Ca5Y2O8 (Immm) was studied in r²SCAN, where its unit cell volume (30 atoms) equals 441.6 Å³.
Within MS2, Ba2ZnV2O8 (P21/c) is found to have a unit cell volume (52 atoms) of 788.3 Å³ and a volume per atom of 15.16 Å³.
Within r2SCAN+rVV10, Ge2SbTe2I3 (R3m, rhombohedral) is found to have a unit cell volume (hexagonal axes) of 804.7 Å³ and a number of formula units Z of 3.
Within GGA-PBE, Cd5Se2Te3 (Cm, monoclinic) is found to have a unit cell volume of 670.8 Å³ and a number of formula units Z of 2.
Within GGA-PBEsol, Ba2NiPtSe6 (P-3m1, trigonal) is found to have a unit cell volume (Z = 1) of 243.4 Å³.
RuSeS (P213, cubic) was studied in r²SCAN, where its unit cell volume (12 atoms) equals 195.4 Å³.
LiCuGa2Se2S2 (C2, monoclinic) was studied in DFT-LDA, where its unit cell volume (16 atoms) equals 317.5 Å³.
Within r²SCAN, Cd3S2Te (P-3m1, trigonal) is found to have a unit cell volume (Z = 1) of 136.6 Å³ and a volume per atom of 22.76 Å³.
Within DFT-LDA, Na3FeO4 (Pmn21, orthorhombic) is found to have a unit cell volume of 189.8 Å³, a number of formula units Z of 2 and a volume per atom of 11.86 Å³.
Within r²SCAN, Co2Ni3Ir (C2/m, monoclinic) is found to have a unit cell volume of 273.4 Å³ and a number of formula units Z of 4.
Within r²SCAN, ThFe2B6 (Immm, orthorhombic) is found to have a unit cell volume of 167.6 Å³ and a number of atoms in the cell of 18.
Within SevenNet-0 (machine-learned potential), Na4Zn4AsP3 (P-43m) is found to have a unit cell volume of 240.4 Å³, a number of formula units Z of 1 and a volume per atom of 20.03 Å³.
SrCaSn2Te2S2 (P2/m, monoclinic) was studied in r2SCAN+SOC, where its unit cell volume equals 241.9 Å³ and its number of formula units Z equals 1.
Within r²SCAN, GaAl3O6 (R-3, rhombohedral) is found to have a unit cell volume (hexagonal axes) of 526.8 Å³ and a number of formula units Z of 6.
Y3CBi (P4/mbm) was studied in GGA-PBEsol, where its unit cell volume (Z = 2) equals 228.8 Å³.
Within r²SCAN, Zr4C3Cl2 (P-3m1, trigonal) is found to have a unit cell volume of 147.2 Å³, a number of atoms in the cell of 9 and a volume per atom of 16.36 Å³.